Task: estimate the r2SCAN+rVV10 result for tetragonal CsRbNa2S2 [P4mm, #99].
Answer: electron DOS effective mass 0.30 m₀, effective density of states in the conduction band at 300 K 4.2e+18 cm^-3, energy difference between the first and second conduction bands 0.37 eV, mh* 2.2 m₀, DOS effective mass m*_DOS (holes) 3.4 m₀ and effective DOS Nv (T = 300 K) 1.6e+20 cm^-3

Task: estimate the DFT (r2SCAN) result for tetragonal ZrTiPt2Si2 [P-4m2, #115] (-1.6% biaxial strain parallel to (100)) (remark: doubtful).
Answer: ε(0) 20